Calculated properties

strontium rhodium bromide Sr2Rh2Br (P6_3/mmc)
functional: r²SCAN+rVV10
magnetic moment: 0.00 μB per atom